cubic barium aluminum germanide (BaAl3Ge3) (Pm-3n)
functional: r2SCAN
mean net atomic charge of Ba from Bader analysis: 1.46 e
mean net atomic charge of Al from Bader analysis: 1.67 e
mean net atomic charge of Ge from Bader analysis: -2.16 e

CaScAlSiO6 (C2)
functional: r2SCAN
root-mean-square displacement of calcium atoms along a at 298 K: 0.104 Å
rms vibrational amplitude of Ca in the b direction at 298 K: 0.076 Å
u_rms,∥c(Ca, 298 K): 0.082 Å
root-mean-square displacement of scandium atoms along a at 298 K: 0.069 Å
rms vibrational amplitude of Sc in the b direction at 298 K: 0.064 Å
u_rms,∥c(Sc, 298 K): 0.062 Å